HSE06 + spin-orbit coupling predicts that hole carriers in tetragonal Rb₃PdH₅ in P4/mbm has a highest power factor over relaxation time (300 K) of 4.1 ×10¹⁰ W/(m K² s), a highest power factor over relaxation time (600 K) of 10 ×10¹⁰ W/(m K² s) and a highest power factor over relaxation time (900 K) of 17 ×10¹⁰ W/(m K² s).
r2SCAN predicts that Pd5AuSe8 in F-43m has a states at Fermi level with spin-orbit coupling of 0.49 per eV per atom.
PBE0 predicts that Sr2Ta2O7 in Fd-3m has a net magnetic moment of 0.00 μB/atom.
r2SCAN predicts that trigonal Mg₆Rh₂Ag in P3̄m1 has a unscreened plasma energy of free electrons of 5.55 eV, a least unscreened plasma energy over polarisations of 5.29 eV, a lowest plasmon of 11.97 eV, a plasmonic quality −ε1/ε2 at 633 nm of 0.39, a sunlight absorbed by an opaque piece of 33 % and a daylight through a 10 nm film of 34 %.
r2SCAN predicts that trigonal Nb₃V₈Sb in P3m1 has a mean Bader basin volume (Nb) of 17.0 Å³, a mean Bader basin volume (V) of 13.4 Å³ and a mean Bader basin volume (Sb) of 23.4 Å³.
r2SCAN+rVV10 predicts that monoclinic Ba₂GaGeN in P2₁/m has a mean phonon frequency (Ba) of 87 cm-1, a mean phonon frequency (Ga) of 172 cm-1, a mean phonon frequency (Ge) of 133 cm-1 and a mean phonon frequency (N) of 340 cm-1.
r2SCAN gives orthorhombic Mg₁₄AlSb in Amm2 an electrons per atom (filled shells, Al 3p) of 3.1, a band centre from the Fermi level (filled shells, Al 3p) of -2.94 eV, an electrons per atom (filled shells, Sb 5s) of 1.8, a band centre from the Fermi level (filled shells, Sb 5s) of -9.77 eV, an electrons per atom (filled shells, Sb 5p) of 4.4 and a band centre from the Fermi level (filled shells, Sb 5p) of -3.59 eV.
HSE06 + spin-orbit coupling predicts that rhombohedral BiSb₃Te₆ in R3m has an electron mass in the lightest direction of 0.16 m_e, an electron mass in the heaviest direction of 2.1 m_e, an electron density of states mass of 0.41 m_e, an effective density of conduction states at 300 K of 6.6e+18 per cm³, a hole mass of 0.16 m_e and a hole mass in the lightest direction of 0.13 m_e.
r2SCAN gives trigonal copper germanium selenide (Cu₂GeSe₃) in P31m a unscreened plasma energy of free electrons of 1.85 eV, a least unscreened plasma energy over polarisations of 1.50 eV, a lowest plasmon of 16.76 eV, a sunlight absorbed by an opaque piece of 67 %, a daylight through a 10 nm film of 49 % and a width of hyperbolic range of 0.00 eV.
HSE06 predicts that monoclinic MnFeBr₆ in C2/c has a calculated band gap of 1.25 eV.
HSE06 + spin-orbit coupling gives an In₀.₁₈₇₅Al₀.₆₂₅Ga₀.₁₈₇₅N/AlGaN (Al fraction 0.5625) heterostructure (substrate: GaN(101̄0)) an electron barrier from the first layer into the second of 0.436 eV, a calculated first layer's gap of 3.640 eV and a calculated second layer's gap of 4.117 eV.
r2SCAN+U gives NiCO3 in Pna21 a nearest neighbours (C–O) of 1.28 Å and a nearest neighbours (Ni–O) of 2.02 Å.
r2SCAN predicts that monoclinic Sr₂NpPuO₆ in P2₁/c has a hole mass (at 19° from the normal to the ab plane) of 3.9 m_e, a hole mass (along b) of 4.3 m_e and a hole mass (at 19° from a) of 7.1 m_e.
r2SCAN gives In₂AsP(001) with a ScRu overlayer an interface energy of -0.83 J/m².
r2SCAN gives monoclinic ScZr₂TaC₄ in P2/m an interband ε2 (3 eV) of 12 and an interband ε2 (5 eV) of 9.6.
rev-vdW-DF2 gives orthorhombic CsCdAuS₂ in Cmme a formation energy of -0.78 eV/atom.